First-principles data

PBE predicts that ZrSn$_{3}$C$_{4}$ (P$\bar{4}$3m) has a conventional cell volume of 132.7 Å³ and a number of formula units Z of 1. PET-OMAD-S (machine-learned potential) predicts that W$_{3}$ZrGeSi$_{7}$ (I4mm) has a unit-cell volume (24 atoms) of 340.1 Å³ and a volume per atom of 14.17 Å³. PBEsol gives La2CoIr5Rh4 (Immm) a unit cell volume (24 atoms) of 403.8 Å³. PET-OMat-S (machine-learned potential) gives LaIrAs$_{2}$ (R$\bar{3}$m) a unit cell volume (hexagonal axes) of 249.9 Å³ and a number of formula units Z of 3. r²SCAN+rVV10 predicts that CsNaP$_{2}$ (P2$_{1}$2$_{1}$2$_{1}$) has a unit-cell volume of 456.8 Å³ and a number of formula units Z of 4. r2SCAN predicts that PdPtSn4 (P4/mmm) has a volume of the unit cell of 137.0 Å³, a number of formula units Z of 1 and a volume per atom of 22.84 Å³. r2SCAN predicts that ZrNi$_{2}$Si$_{2}$ (I4/mmm) has a conventional cell volume (10 atoms) of 135.6 Å³. rev-vdW-DF2 predicts that HfSSe (P3m1) has a volume of the conventional unit cell (Z = 1) of 69.46 Å³ and a volume per atom of 23.15 Å³. r2SCAN gives GaB$_{2}$As$_{3}$ (Imm2) a cell volume V of 196.4 Å³, a number of formula units Z of 2 and a volume per atom of 16.37 Å³. r2SCAN predicts that B2 HfRu (Pm$\bar{3}$m) has a unit cell volume (2 atoms) of 33.58 Å³. r2SCAN gives Ta$_{2}$VSi$_{6}$ (C222) a volume of the conventional unit cell (Z = 2) of 249.1 Å³ and a volume per atom of 13.84 Å³. r2SCAN predicts that Tm$_{2}$CrO$_{6}$ (C2/c) has a unit cell volume of 420.8 Å³ and a number of atoms in the cell of 36.